DFT results

[HSE06 + SOC] Sc2Se3 (Fddd, No. 70): undoped Seebeck coefficient at 900 K = -87 μV K⁻¹
[r2SCAN + SOC] Ba2PdH4 (Pnma, No. 62): undoped Seebeck coefficient at 900 K = -474 μV K⁻¹
[r2SCAN + SOC] Ca3Rh(CN)3 (P63/m) (remark: The undoped crystal's own electrons and holes change the coefficient by 10 μV/K or more up to 10¹⁸ per cm³ at 600 K and up to 10¹⁹ at 900 K, and the second set's often at heavier doping and lower temperature too. Those values, of which some even have their sign reversed, hang on the gap, and on giving electrons and holes the same relaxation time. r2SCAN usually makes a gap too narrow. HSE06 gives these bands a gap of 1.29 eV): Seebeck coefficient Sa of the undoped material at 600 K = -477 μV K⁻¹, Seebeck coefficient Sa of the undoped material at 900 K = -360 μV K⁻¹, Seebeck coefficient Sc of the undoped material at 600 K = -400 μV K⁻¹, Seebeck coefficient Sc of the undoped material at 900 K = -324 μV K⁻¹
[HSE06 + SOC] Hf2Ni2GaBi (I-42d): undoped Seebeck coefficient at 300 K = -273 μV K⁻¹, undoped Seebeck coefficient at 600 K = -137 μV K⁻¹, undoped Seebeck coefficient at 900 K = -98 μV K⁻¹
[r2SCAN + SOC] AgPdRhO4 (Imma, No. 74) (remark: The undoped crystal's own electrons and holes change the coefficient by 10 μV/K or more up to 10¹⁸ per cm³ at 300 K, up to 10²⁰ at 600 K and up to 10²¹ at 900 K, and the second set's often at heavier doping and lower temperature too. Those values, of which some even have their sign reversed, hang on the gap, and on giving electrons and holes the same relaxation time. r2SCAN usually makes a gap too narrow. HSE06 gives these bands a gap of 1.21 eV): Seebeck coefficient Sc of the undoped material at 300 K = -98 μV K⁻¹, Seebeck coefficient Sc of the undoped material at 600 K = -103 μV K⁻¹, Seebeck coefficient Sc of the undoped material at 900 K = -86 μV K⁻¹
[HSE06 + SOC] CdAlSbS (R3m, No. 160): undoped Seebeck coefficient at 600 K = -181 μV K⁻¹, undoped Seebeck coefficient at 900 K = -154 μV K⁻¹
[r2SCAN + SOC] MoO3 (Cmcm, No. 63) (remark: The undoped crystal's own electrons and holes change the coefficient by 10 μV/K or more up to 10¹⁸ per cm³ at 300 K, up to 10²⁰ at 600 K and up to 10²⁰ at 900 K, and the second set's often at heavier doping and lower temperature too. Those values, of which some even have their sign reversed, hang on the gap, and on giving electrons and holes the same relaxation time. r2SCAN usually makes a gap too narrow. HSE06 gives these bands a gap of 1.10 eV): Seebeck coefficient Sa of the undoped material at 300 K = -438 μV K⁻¹, Seebeck coefficient Sa of the undoped material at 600 K = -242 μV K⁻¹, Seebeck coefficient Sa of the undoped material at 900 K = -183 μV K⁻¹, intrinsic b-axis thermopower at 300 K = -412 μV K⁻¹, intrinsic b-axis thermopower at 600 K = -140 μV K⁻¹, intrinsic b-axis thermopower at 900 K = -9 μV K⁻¹
[r2SCAN + SOC] LiBeAs (P4/nmm, No. 129): undoped Seebeck coefficient at 900 K = 10 μV K⁻¹
[HSE06 + SOC] Sr2Zn2As3 (C2/m, No. 12): undoped Seebeck coefficient at 600 K = -67 μV K⁻¹
[HSE06 + SOC] Ag3P11 (Cm, No. 8): undoped Seebeck coefficient at 900 K = 153 μV K⁻¹
[r2SCAN + SOC] Hg3SeS2 (Cc) (remark: The undoped crystal's own electrons and holes change the coefficient by 10 μV/K or more up to 10¹⁹ per cm³ at 300 K, up to 10²⁰ at 600 K and up to 10²⁰ at 900 K, and the second set's often at heavier doping and lower temperature too. Those values, of which some even have their sign reversed, hang on the overlap, and on giving electrons and holes the same relaxation time. r2SCAN can close a real gap): undoped Seebeck coefficient at 300 K = -45 μV K⁻¹, undoped Seebeck coefficient at 600 K = -38 μV K⁻¹, undoped Seebeck coefficient at 900 K = -32 μV K⁻¹
[r2SCAN + SOC] SrSnS2 (Cm, No. 8) (remark: The undoped crystal's own electrons and holes change the coefficient by 10 μV/K or more up to 10¹⁸ per cm³ at 900 K, and the second set's often at heavier doping and lower temperature too. Those values hang on the gap, and on giving electrons and holes the same relaxation time. r2SCAN usually makes a gap too narrow. HSE06 gives these bands a gap of 0.82 eV): thermoelectric power of the undoped crystal along its least conducting principal axis at 300 K = 339 μV K⁻¹, thermoelectric power of the undoped crystal along its least conducting principal axis at 600 K = 208 μV K⁻¹, thermoelectric power of the undoped crystal along its least conducting principal axis at 900 K = 150 μV K⁻¹
[HSE06 + SOC] MgHgSeS (R3m): Seebeck coefficient Sa of the undoped material at 600 K = -513 μV K⁻¹, Seebeck coefficient Sa of the undoped material at 900 K = -360 μV K⁻¹, Seebeck coefficient Sc of the undoped material at 600 K = -986 μV K⁻¹, Seebeck coefficient Sc of the undoped material at 900 K = -685 μV K⁻¹
[HSE06 + SOC] Ag2HgSnTe3S (Cm, No. 8): thermoelectric power of the undoped crystal along its least conducting principal axis at 300 K = -553 μV K⁻¹, thermoelectric power of the undoped crystal along its least conducting principal axis at 600 K = -281 μV K⁻¹, thermoelectric power of the undoped crystal along its least conducting principal axis at 900 K = -225 μV K⁻¹
[r2SCAN + SOC] Sc3OsC4 (C2/m, No. 12) (remark: The undoped crystal's own electrons and holes change the coefficient by 10 μV/K or more up to 10²¹ per cm³ at 300 K, up to 10²¹ at 600 K and up to 10²¹ at 900 K, and the second set's often at heavier doping and lower temperature too. Those values hang on the overlap, and on giving electrons and holes the same relaxation time. r2SCAN can close a real gap. HSE06 gives these bands no gap): undoped Seebeck coefficient at 300 K = 15 μV K⁻¹, undoped Seebeck coefficient at 600 K = 23 μV K⁻¹, undoped Seebeck coefficient at 900 K = 24 μV K⁻¹
[r2SCAN + SOC] Cu4TiTe4 (I-42m, No. 121) (remark: The undoped crystal's own electrons and holes change the coefficient by 10 μV/K or more up to 10¹⁹ per cm³ at 900 K, and the second set's often at heavier doping and lower temperature too. Those values hang on the gap, and on giving electrons and holes the same relaxation time. r2SCAN usually makes a gap too narrow. HSE06 gives these bands a gap of 1.47 eV): Seebeck coefficient Sa of the undoped material at 600 K = 167 μV K⁻¹, Seebeck coefficient Sa of the undoped material at 900 K = 183 μV K⁻¹, Seebeck coefficient Sc of the undoped material at 600 K = -204 μV K⁻¹, Seebeck coefficient Sc of the undoped material at 900 K = -70 μV K⁻¹
[r2SCAN + SOC] MgPtO3 (R3c, No. 161) (remark: The undoped crystal's own electrons and holes change the coefficient by 10 μV/K or more up to 10¹⁸ per cm³ at 900 K, and the second set's often at heavier doping and lower temperature too. Those values hang on the gap, and on giving electrons and holes the same relaxation time. r2SCAN usually makes a gap too narrow. HSE06 gives these bands a gap of 2.71 eV): Seebeck coefficient Sa of the undoped material at 900 K = -498 μV K⁻¹, Seebeck coefficient Sc of the undoped material at 900 K = -252 μV K⁻¹
[r2SCAN + SOC] Sr2Ca2P2O (I4/mmm, No. 139): Seebeck coefficient Sa of the undoped material at 900 K = -380 μV K⁻¹, Seebeck coefficient Sc of the undoped material at 900 K = -418 μV K⁻¹
[r2SCAN + SOC] WMo2Te4Se2 (P3m1, No. 156) (remark: The undoped crystal's own electrons and holes change the coefficient by 10 μV/K or more up to 10¹⁹ per cm³ at 600 K and up to 10²⁰ at 900 K, and the second set's often at heavier doping and lower temperature too. Those values, of which some even have their sign reversed, hang on the gap, and on giving electrons and holes the same relaxation time. r2SCAN usually makes a gap too narrow. HSE06 gives these bands a gap of 0.71 eV): undoped Seebeck coefficient at 300 K = -390 μV K⁻¹, undoped Seebeck coefficient at 600 K = -256 μV K⁻¹, undoped Seebeck coefficient at 900 K = -206 μV K⁻¹
[r2SCAN + SOC] BaCaSn (Pnma, No. 62) (remark: The undoped crystal's own electrons and holes change the coefficient by 10 μV/K or more up to 10¹⁹ per cm³ at 600 K and up to 10²⁰ at 900 K, and the second set's often at heavier doping and lower temperature too. Those values, of which some even have their sign reversed, hang on the gap, and on giving electrons and holes the same relaxation time. r2SCAN usually makes a gap too narrow. HSE06 gives these bands a gap of 0.57 eV): Seebeck coefficient Sa of the undoped material at 300 K = 201 μV K⁻¹, Seebeck coefficient Sa of the undoped material at 600 K = 59 μV K⁻¹, intrinsic b-axis thermopower at 300 K = -471 μV K⁻¹, intrinsic b-axis thermopower at 600 K = -271 μV K⁻¹, intrinsic b-axis thermopower at 900 K = -195 μV K⁻¹
[r2SCAN + SOC] PdO2 (Pnnm, No. 58) (remark: The undoped crystal's own electrons and holes change the coefficient by 10 μV/K or more up to 10²⁰ per cm³ at 600 K and up to 10²¹ at 900 K, and the second set's often at heavier doping and lower temperature too. Those values, of which some even have their sign reversed, hang on the gap, and on giving electrons and holes the same relaxation time. r2SCAN usually makes a gap too narrow. HSE06 gives these bands a gap of 1.41 eV): Seebeck coefficient Sc of the undoped material at 300 K = -128 μV K⁻¹, Seebeck coefficient Sc of the undoped material at 600 K = -134 μV K⁻¹, Seebeck coefficient Sc of the undoped material at 900 K = -146 μV K⁻¹
[r2SCAN + SOC] LaAs2P3 (P21/m, No. 11) (remark: The undoped crystal's own electrons and holes change the coefficient by 10 μV/K or more up to 10²⁰ per cm³ at 300 K, up to 10²⁰ at 600 K and up to 10²⁰ at 900 K, and the second set's often at heavier doping and lower temperature too. Those values, of which some even have their sign reversed, hang on the overlap, and on giving electrons and holes the same relaxation time. r2SCAN can close a real gap. HSE06 gives these bands a gap of 0.09 eV): undoped Seebeck coefficient at 300 K = 4 μV K⁻¹, undoped Seebeck coefficient at 600 K = -1 μV K⁻¹
[r2SCAN + SOC] AgScSnS4 (Imma) (remark: The undoped crystal's own electrons and holes change the coefficient by 10 μV/K or more up to 10¹⁹ per cm³ at 600 K and up to 10²⁰ at 900 K, and the second set's often at heavier doping and lower temperature too. Those values, of which some even have their sign reversed, hang on the gap, and on giving electrons and holes the same relaxation time. r2SCAN usually makes a gap too narrow. HSE06 gives these bands a gap of 0.92 eV): undoped Seebeck coefficient at 300 K = -316 μV K⁻¹, undoped Seebeck coefficient at 600 K = -155 μV K⁻¹, undoped Seebeck coefficient at 900 K = -104 μV K⁻¹
[r2SCAN + SOC] AgGaGeSe4 (I-4, No. 82): Seebeck coefficient Sa of the undoped material at 900 K = -602 μV K⁻¹, Seebeck coefficient Sc of the undoped material at 900 K = -315 μV K⁻¹
[r2SCAN + SOC] Sb2O5 (C2/c, No. 15) (remark: The undoped crystal's own electrons and holes change the coefficient by 10 μV/K or more up to 10¹⁸ per cm³ at 900 K, and the second set's often at heavier doping and lower temperature too. Those values hang on the gap, and on giving electrons and holes the same relaxation time. r2SCAN usually makes a gap too narrow. HSE06 gives these bands a gap of 2.34 eV): thermopower S (undoped, best-conducting direction, 900 K) = -700 μV K⁻¹, intrinsic S at T = 900 K along the principal axis with the second-largest σ = -689 μV K⁻¹, thermoelectric power of the undoped crystal along its least conducting principal axis at 900 K = -653 μV K⁻¹
[HSE06 + SOC] CdGa4Sb4Se (R3m, No. 160): undoped Seebeck coefficient at 300 K = -514 μV K⁻¹, undoped Seebeck coefficient at 600 K = -309 μV K⁻¹, undoped Seebeck coefficient at 900 K = -254 μV K⁻¹
[r2SCAN + SOC] K2UO4 (I4/mmm, No. 139): undoped Seebeck coefficient at 900 K = 707 μV K⁻¹
[r2SCAN + SOC] Bi2SeS2 (Immm, No. 71) (remark: The undoped crystal's own electrons and holes change the coefficient by 10 μV/K or more up to 10¹⁹ per cm³ at 600 K and up to 10²⁰ at 900 K, and the second set's often at heavier doping and lower temperature too. Those values, of which some even have their sign reversed, hang on the gap, and on giving electrons and holes the same relaxation time. r2SCAN usually makes a gap too narrow. HSE06 gives these bands a gap of 0.41 eV): undoped Seebeck coefficient at 300 K = 8 μV K⁻¹, undoped Seebeck coefficient at 600 K = -43 μV K⁻¹, undoped Seebeck coefficient at 900 K = -69 μV K⁻¹
[HSE06 + SOC] Mg6Ge2Si (Immm, No. 71): undoped Seebeck coefficient at 300 K = -199 μV K⁻¹, undoped Seebeck coefficient at 600 K = -76 μV K⁻¹, undoped Seebeck coefficient at 900 K = -46 μV K⁻¹
[r2SCAN + SOC] HgZnSe2 (Pmn21) (remark: The undoped crystal's own electrons and holes change the coefficient by 10 μV/K or more up to 10¹⁸ per cm³ at 600 K and up to 10¹⁹ at 900 K, and the second set's often at heavier doping and lower temperature too. Those values, of which some even have their sign reversed, hang on the gap, and on giving electrons and holes the same relaxation time. r2SCAN usually makes a gap too narrow. HSE06 gives these bands a gap of 0.81 eV): Seebeck coefficient Sa of the undoped material at 300 K = -212 μV K⁻¹, Seebeck coefficient Sa of the undoped material at 600 K = -134 μV K⁻¹, Seebeck coefficient Sa of the undoped material at 900 K = -102 μV K⁻¹, intrinsic b-axis thermopower at 300 K = -522 μV K⁻¹, intrinsic b-axis thermopower at 600 K = -280 μV K⁻¹, intrinsic b-axis thermopower at 900 K = -209 μV K⁻¹
[r2SCAN + SOC] BiSF (Pnma, No. 62): undoped Seebeck coefficient at 900 K = -281 μV K⁻¹
[HSE06 + SOC] BaAg2GeSe3S (P1): thermopower S (undoped, best-conducting direction, 600 K) = -18 μV K⁻¹, thermopower S (undoped, best-conducting direction, 900 K) = -22 μV K⁻¹, intrinsic S at T = 600 K along the principal axis with the second-largest σ = 73 μV K⁻¹, intrinsic S at T = 900 K along the principal axis with the second-largest σ = 57 μV K⁻¹, thermoelectric power of the undoped crystal along its least conducting principal axis at 600 K = -292 μV K⁻¹, thermoelectric power of the undoped crystal along its least conducting principal axis at 900 K = -206 μV K⁻¹